Simulation summary

formula	symmetry	system	method	remark	result
Pt4AlSi	P4/mmm, No. 123	-	r²SCAN	-	shear modulus of elasticity 76.6 GPa; Young's modulus (Y) 205 GPa; Poisson's ratio σ 0.34; volumetric mass density 14.8 g/cm³; bulk modulus (K) 212 GPa; universal anisotropy factor A_U 0.59
Mn(BF4)2	Pnma	-	r²SCAN+U	-	mean Bader effective charge Q_B of Mn 1.75 e; mean Bader effective charge Q_B of B 2.53 e; mean Bader effective charge Q_B of F -0.85 e
Li2AuPS4	I-4, No. 82	-	r²SCAN + spin-orbit coupling	-	r2SCAN E_g w/ SOC 2.26 eV
half-Heusler copper manganese antimonide	-	-	r²SCAN	-	Mn-3d N(E_F) per eV per Mn atom 0.072; Cu-3d N(E_F) per eV per Cu atom 0.028; Sb-5s N(E_F) per eV per Sb atom 0.010; Sb-5p N(E_F) per eV per Sb atom 0.085
Tl2Co(H2P2O7)2·2H2O	P-1, No. 2	-	r²SCAN+U shifted to the HSE06 gap	-	refractive index n (λ → ∞) 1.64; electronic part of the relative permittivity (ε_el) 2.68; RI at 589 nm 1.65; Δn (long-wavelength limit) 0.034; optical anisotropy Δn (589 nm) 0.034; Abbe number V_d 53
Cr4RuIr3	I4/mmm, No. 139	-	r²SCAN	-	Weiss constant θ -741 K
Sr2Fe4GeP3	Amm2, No. 38	-	GGA-PBEsol	-	volume 15.9 Å³ per atom
In4Ga2Te3Se3	P3m1, No. 156	under 2 GPa pressure	HSE06+D3	-	calculated band-gap energy 0.96 eV
C13H14ClN3O3	P-1, No. 2	-	HSE	-	calculated minimum direct energy gap 4.38 eV; calculated band gap with SOC 4.38 eV
VPd9Bi2	P4/mmm, No. 123	-	r²SCAN	-	absolute value of the nuclear quadrupole coupling constant of bismuth 44.1 MHz; highest-frequency Bi NQR line 7.35 MHz
In0.375Al0.625As0.4375P0.5625/AlAs on GaAs(001)	-	-	HSE06 + spin-orbit coupling	-	conduction band offset of AlAs with respect to In0.375Al0.625As0.4375P0.5625 -0.052 eV; valence band offset of In0.375Al0.625As0.4375P0.5625 with respect to AlAs 0.024 eV; calculated band gap E_g of In0.375Al0.625As0.4375P0.5625 1.999 eV; calculated band gap E_g of AlAs 1.971 eV
amorphous La2O3	-	Au on La's site	HSE	this method missed its lab check; a learned potential made the glass; only 2 of 5 sites gave a value	site-to-site standard deviation of the vertical transition level (-2 → -1) relative to the valence band maximum 0.13 eV